First-principles data

SrB2C2 [#140]
functional: DFT-r2SCAN
unit cell volume: 237.0 Å³
number of atoms in the cell: 20

NaScSe2 [#166]
functional: DFT-r2SCAN
volume of the unit cell (hexagonal axes): 275.5 Å³
number of atoms in the cell: 12

NaTl4Np3O12 [I4/mmm]
functional: r2SCAN+U
conventional cell volume: 648.4 Å³
number of atoms in the cell: 40
volume per atom: 16.21 Å³

NaBiSe2 [#166]
functional: r2SCAN+rVV10
cell volume V (hexagonal axes, 12 atoms): 316.7 Å³

SnSi3 [#160]
functional: GFN1-xTB (tight binding)
volume of the conventional unit cell (hexagonal axes): 289.4 Å³
number of formula units Z: 3

Cu2Ta4O11 [#15]
functional: r2SCAN+U
conventional cell volume (Z = 4): 835.7 Å³
volume per atom: 12.29 Å³

HfNbO4 [Pmmn]
functional: DFT-PBE
cell volume V (Z = 2): 133.4 Å³

Cs2AlF5 (cesium pentafluoroaluminate) [#123]
functional: DFT-HSE06
unit cell volume (Z = 1): 169.8 Å³

alpha-CdSO4 [Pmn21]
functional: DFT-r2SCAN
unit cell volume (Z = 2): 147.0 Å³
volume per atom: 12.25 Å³

CuMgCoO3 [P3m1]
functional: r2SCAN+U
cell volume V (Z = 1): 63.54 Å³
volume per atom: 10.59 Å³

Sc6RuS2 [#189]
functional: OFR2
conventional cell volume: 167.0 Å³
number of atoms in the cell: 9

In3SbP3As [#38]
functional: DFT-HSE06
cell volume V (16 atoms): 411.8 Å³
volume per atom: 25.74 Å³

TiN (titanium mononitride)
functional: PET-OMAD-S (machine-learned potential)
unit cell volume: 74.24 Å³
number of atoms in the cell: 8

Ni3SnGe2 [#191]
functional: DFT-r2SCAN
unit cell volume (6 atoms): 88.68 Å³

ScTaCdAs [Pmmn]
functional: DFT-PBEsol
unit cell volume: 160.1 Å³
number of formula units Z: 2

Ga2ScBN4 [#8]
functional: DFT-PBEsol
cell volume: 168.5 Å³
number of formula units Z: 2
volume per atom: 10.53 Å³

AgCuCoSn [#216]
functional: DFT (LDA)
remark: doubtful
unit cell volume: 229.6 Å³
number of atoms in the cell: 16

Co6BSi2 [#189]
functional: DFT (LDA)
remark: doubtful
conventional cell volume (9 atoms): 85.77 Å³

Li7Ge2O6F3 [#162]
functional: r2SCANh
unit-cell volume: 147.1 Å³
number of formula units Z: 1
volume per atom: 8.170 Å³

Be2SnGeP4 [I-4]
functional: DFT-PBEsol
unit cell volume: 295.5 Å³
number of formula units Z: 2

olivine-type lithium nickel phosphate
functional: r2SCAN+rVV10
cell volume V: 269.6 Å³
number of formula units Z: 4

CaVOS2 [#12]
functional: DFT-r2SCAN
conventional cell volume: 324.0 Å³
number of atoms in the cell: 20

MoAl [#67]
functional: DFT-r2SCAN
unit cell volume (8 atoms): 124.2 Å³

CsW2Se6 [#227]
functional: PET-OMAD-S (machine-learned potential)
unit cell volume (Z = 8): 2228 Å³
volume per atom: 30.94 Å³

AlSiTe3 [#12]
functional: r2SCAN+rVV10
volume of the unit cell (Z = 4): 584.9 Å³

Cd2Hg3SeTe4 [#44]
functional: MACE-MPA-0 (machine-learned potential)
volume of the unit cell: 715.0 Å³
number of formula units Z: 2

ZrPdAuIn [#216]
functional: MACE-MPA-0 (machine-learned potential)
volume of the unit cell (16 atoms): 303.7 Å³

Ba3Ga3Si2VO14 [#150]
functional: DFT-PBEsol
conventional cell volume (Z = 1): 314.4 Å³

CrB-type YCo [Cmcm]
functional: DFT-r2SCAN
conventional cell volume: 160.7 Å³
number of atoms in the cell: 8

hexagonal sodium antimonide
functional: WC
unit cell volume (8 atoms): 233.6 Å³
volume per atom: 29.20 Å³

HgCd3STe3 [P3m1]
functional: Stillinger-Weber (force field)
conventional cell volume: 251.5 Å³
number of formula units Z: 1
volume per atom: 31.44 Å³

CaPb(OH)4 [P2/m]
functional: r2SCAN+rVV10
unit-cell volume: 114.5 Å³
number of formula units Z: 1